{"compound": "Nb2Fe", "space_group": "#136", "system": "double counting: fixed, bands: r2scan, kelvin: 600", "method": "r2SCAN+DMFT at 600 K with a fixed double counting, paramagnetic", "paramagnetic DMFT band gap [eV]": 0.0, "DMFT mass enhancement 1/Z": 1.50, "Sommerfeld coefficient γ per formula unit from DMFT [mJ/(mol K²)]": 10.4, "largest PM-state long-lived site magnetic moment along one axis calculated with DMFT [Bohr magnetons]": 0.90, "largest single-axis instantaneous local moment from dynamical mean-field theory [Bohr magnetons]": 2.00}